Compound & Space group & Method & Result \\
\hline
Ba$_4$Sr$_2$Te$_5$S & Cm, no. 8 & PET-OMat-S (machine-learned potential) & volume of the conventional unit cell 969.0 Å³; number of atoms in the cell 24 \\
In$_3$Te & Pnma, no. 62 & PET-OMAD-S (machine-learned potential) & volume of the conventional unit cell 442.8 Å³; number of formula units Z 4 \\
nitinol & P4/mmm, no. 123 & PET-OMat-S (machine-learned potential) & volume of the conventional unit cell 27.12 Å³; number of atoms in the cell 2 \\
alpha-ThSi2-type lanthanum disilicide & I4$_1$/amd, no. 141 & DFT-PBEsol & volume of the conventional unit cell (Z = 4) 251.8 Å³ \\
LaH$_2$I & R-3m, no. 166 & PET-OMAD-S+D3(BJ) (machine-learned potential) & volume of the conventional unit cell (hexagonal axes, 24 atoms) 452.2 Å³ \\
stannous chloride & Fm-3m, no. 225 & DFT-r2SCAN & volume of the conventional unit cell (12 atoms) 330.1 Å³ \\
Ca$_2$MgRh$_2$ & C2/m, no. 12 & MACE-MPA-0 (machine-learned potential) & volume of the conventional unit cell (Z = 2) 220.2 Å³ \\
cubic Laves phase ytterbium dialuminide & - & DFT-r2SCAN & volume of the conventional unit cell 479.3 Å³; number of atoms in the cell 24; volume per atom 19.97 Å³ \\
TiWCo$_9$Cu & R3m, no. 160 & SevenNet-0 (machine-learned potential) & volume of the conventional unit cell (hexagonal axes) 420.0 Å³; number of formula units Z 3 \\
SnF$_3$ & P4$_2$/mcm, no. 132 & DFT-r2SCAN & volume of the conventional unit cell 235.2 Å³; number of atoms in the cell 16; volume per atom 14.70 Å³ \\
thallium bismuth sulfide & R-3m, no. 166 & vdW-DF2 & volume of the conventional unit cell (hexagonal axes) 363.7 Å³; number of atoms in the cell 12 \\
MnSnGe & I4mm & DFT-r2SCAN & volume of the conventional unit cell 115.2 Å³; number of atoms in the cell 6 \\
NiLi$_7$ & Fm-3m, no. 225 & DFT (LDA) & volume of the conventional unit cell (Z = 4) 479.5 Å³; volume per atom 14.99 Å³ \\
Pb2Bi2Te5 & Cm & DFT-PBEsol & volume of the conventional unit cell (Z = 2) 627.1 Å³; volume per atom 34.84 Å³ \\
IrPd$_8$Au$_3$Sn$_{12}$ & P2/m, no. 10 & DFT-r2SCAN & volume of the conventional unit cell (Z = 1) 495.4 Å³ \\
Ca$_6$ZnIn$_3$ & P2$_1$/m, no. 11 & DFT-r2SCAN & volume of the conventional unit cell (20 atoms) 586.8 Å³ \\